Calculated properties

crystal; space group; method; lowest polar vibration [cm⁻¹]
MgMn2SnO6; R3; derived from displacements and Berry phases for the dielectric response (r2SCAN); 151